First-principles data

formula	symmetry	theory	result
ordered SrGa1.5Al2.5	Ibam	r²SCAN	energy above hull (E_hull) 12 meV per atom; cohesive energy (E_coh) 3.39 eV atom⁻¹; density of states at the Fermi level 0.21 per eV per atom; γ_bare 2.45 mJ/(mol K²); ρ 4.03 g/cm^3
Ce3Rb3S8Ti	R-3m	r²SCAN+rVV10	energy above hull (E_hull) 67 meV per atom; cohesive energy (E_coh) 4.96 eV atom⁻¹; density of states at the Fermi level 0.65 per eV per atom; γ_bare 22.9 mJ/(mol K²); ρ 3.69 g/cm^3
Y6As2TeSe3	C2/m	r²SCAN+rVV10	energy above hull (E_hull) 26 meV per atom; cohesive energy (E_coh) 5.49 eV atom⁻¹; density of states at the Fermi level 0.32 per eV per atom; γ_bare 9.1 mJ/(mol K²); ρ 5.84 g/cm^3; formation energy with SOC -1.926 eV atom⁻¹
Ti2FeIr2CuIn2	P-4m2	r²SCAN	energy above hull (E_hull) 94 meV per atom; cohesive energy (E_coh) 5.03 eV atom⁻¹; density of states at the Fermi level 0.54 per eV per atom; γ_bare 10.16 mJ/(mol K²); ρ 11.19 g/cm^3; formation energy with SOC -0.407 eV atom⁻¹
CsTlRu2O8	C2/m	r²SCAN	energy above hull (E_hull) 69 meV per atom; cohesive energy (E_coh) 4.20 eV atom⁻¹; density of states at the Fermi level 0.16 per eV per atom; γ_bare 4.4 mJ/(mol K²); ρ 4.67 g/cm^3; formation energy with SOC -1.011 eV atom⁻¹
ScAg4In	P6/mmm	r²SCAN	energy above hull (E_hull) 94 meV per atom; cohesive energy (E_coh) 3.11 eV atom⁻¹; density of states at the Fermi level 0.54 per eV per atom; γ_bare 7.68 mJ/(mol K²); ρ 8.51 g/cm^3
Li4Y3MnSe8	R-3m	r²SCAN	energy above hull (E_hull) 36 meV per atom; cohesive energy (E_coh) 4.32 eV atom⁻¹; density of states at the Fermi level 0.16 per eV per atom; γ_bare 6.1 mJ/(mol K²); ρ 4.59 g/cm^3
AuMgO6Pt2	Cmmm	r²SCAN	energy above hull (E_hull) 63 meV per atom; cohesive energy (E_coh) 4.31 eV atom⁻¹; density of states at the Fermi level 0.23 per eV per atom; γ_bare 5.4 mJ/(mol K²); ρ 10.1 g/cm^3; formation energy with SOC -0.973 eV atom⁻¹
MnNi12Si3	P4/mmm	r²SCAN	energy above hull (E_hull) 14 meV per atom; cohesive energy (E_coh) 4.93 eV atom⁻¹; density of states at the Fermi level 0.61 per eV per atom; γ_bare 23.2 mJ/(mol K²); ρ 8.25 g/cm^3
AuCY3	Pnma	r²SCAN	energy above hull (E_hull) 0.0 meV per atom; cohesive energy (E_coh) 5.32 eV atom⁻¹; density of states at the Fermi level 0.80 per eV per atom; γ_bare 9.40 mJ/(mol K²); ρ 6.99 g/cm^3; formation energy with SOC -0.661 eV atom⁻¹
Zr2FeSi2	Immm	r²SCAN	energy above hull (E_hull) 29 meV per atom; cohesive energy (E_coh) 5.86 eV atom⁻¹; density of states at the Fermi level 0.52 per eV per atom; γ_bare 6.10 mJ/(mol K²); ρ 6.00 g/cm^3
Cu5NiZn4	P4/mmm	r²SCAN	energy above hull (E_hull) 55 meV per atom; cohesive energy (E_coh) 3.07 eV atom⁻¹; density of states at the Fermi level 0.31 per eV per atom; γ_bare 7.3 mJ/(mol K²); ρ 8.75 g/cm^3
CoMn3Ti4	Pmmm	r²SCAN	energy above hull (E_hull) 16 meV per atom; cohesive energy (E_coh) 4.33 eV atom⁻¹; density of states at the Fermi level 0.79 per eV per atom; γ_bare 14.88 mJ/(mol K²); ρ 6.28 g/cm^3
AgIrMnO6	P-31c	r²SCAN	energy above hull (E_hull) 50 meV per atom; cohesive energy (E_coh) 4.35 eV atom⁻¹; density of states at the Fermi level 0.26 per eV per atom; γ_bare 5.58 mJ/(mol K²); ρ 7.34 g/cm^3; formation energy with SOC -0.999 eV atom⁻¹
Bi2LaPd2	P21/m	r²SCAN+rVV10	energy above hull (E_hull) 56 meV per atom; cohesive energy (E_coh) 4.37 eV atom⁻¹; density of states at the Fermi level 0.46 per eV per atom; γ_bare 5.40 mJ/(mol K²); ρ 10.43 g/cm^3; formation energy with SOC -0.680 eV atom⁻¹
Cl8KNp2	P-1	r²SCAN+U	energy above hull (E_hull) 27 meV per atom; density of states at the Fermi level 0.42 per eV per atom; γ_bare 11.0 mJ/(mol K²); ρ 4.61 g/cm^3; N(E_F) with SOC 0.50 per eV per atom